Simulation summary

Q: What does PBE give for rock-salt titanium monocarbide?
A: The cell volume (8 atoms) is 81.48 Å³.

Q: What does PBEsol give for MoN (molybdenum mononitride) [P6_3/mmc]?
A: The cell volume (8 atoms) is 78.38 Å³.

Task: estimate the SCAN result for FeLaBa2O6 [Fm-3m] (remark: not the ground state).
Answer: conventional cell volume (40 atoms) 586.5 Å³

Q: What does r2SCAN give for Lu3Mg2GaGe2O12 [P1]?
A: The unit cell volume is 207.0 Å³ and the number of atoms in the cell is 20.

Task: estimate the HISS result for Ti3GaN2 [P63/mmc].
Answer: volume of the unit cell (12 atoms) 137.3 Å³

Q: What does CHGNet 0.3.0 (machine-learned potential) give for WSnO5 [Pm]?
A: The cell volume (Z = 1) is 99.17 Å³.

Task: estimate the PBE result for SrLiP [Pnma].
Answer: cell volume V (12 atoms) 261.5 Å³

Task: estimate the PBEsol result for B2 YMg [Pm-3m].
Answer: volume of the unit cell (Z = 1) 53.02 Å³ and volume per atom 26.51 Å³

Q: What does PBEsol give for AuInO2 [R-3m]?
A: The conventional cell volume (hexagonal axes, Z = 3) is 175.9 Å³.

Q: What does r2SCAN give for IrRu3 [R-3m]?
A: The volume of the unit cell (hexagonal axes) is 985.0 Å³ and the number of formula units Z is 18.

Q: What does HSE06 give for InIr4Mg2Ge3 [P-4m2]?
A: The unit-cell volume is 175.3 Å³, the number of formula units Z is 1 and the volume per atom is 17.53 Å³.

Task: estimate the MACE-MPA-0 (machine-learned potential) result for InAl3N4 [Cm].
Answer: unit-cell volume 190.1 Å³, number of formula units Z 2 and volume per atom 11.88 Å³

Task: estimate the r2SCAN result for Sc3Y4S8 [I4/mmm].
Answer: unit cell volume (Z = 2) 633.0 Å³

Task: estimate the HSE06 result for Ag2YMg [P4/mmm].
Answer: unit-cell volume (4 atoms) 86.07 Å³

Task: estimate the PET-OMAD-S (machine-learned potential) result for zinc-blende CdSe [F-43m].
Answer: volume of the conventional unit cell 225.2 Å³ and number of formula units Z 4

Q: What does PBE+D3 give for zinc-blende ZnTe?
A: The unit cell volume (8 atoms) is 230.2 Å³.

Task: estimate the PBEsol result for BaCuSi [P-6m2].
Answer: unit cell volume 72.33 Å³, number of atoms in the cell 3 and volume per atom 24.11 Å³

Task: estimate the PBEsol result for MgSc2S4 thiospinel.
Answer: unit cell volume 1183 Å³ and number of formula units Z 8

Task: estimate the r2SCAN result for Al2Fe7Y3 [R-3m].
Answer: conventional cell volume (hexagonal axes) 585.0 Å³ and number of atoms in the cell 36

Task: estimate the r2SCAN result for Ca2AgSi [Fm-3m].
Answer: unit cell volume 378.6 Å³, number of atoms in the cell 16 and volume per atom 23.67 Å³

Q: What does r2SCAN give for TaTiBa2O6 [Fm-3m]?
A: The cell volume V is 532.8 Å³ and the number of atoms in the cell is 40.

Q: What does PBE give for TiVSi2 [Pmmm]?
A: The cell volume (Z = 1) is 55.18 Å³.

Q: What does r2SCAN+rVV10 give for Bi2BrF5 [Pm]?
A: The unit cell volume is 129.2 Å³ and the number of atoms in the cell is 8.

Task: estimate the r2SCAN+rVV10 result for Sr2CaMgSn2 [P42/nmc].
Answer: unit-cell volume 391.2 Å³ and number of atoms in the cell 12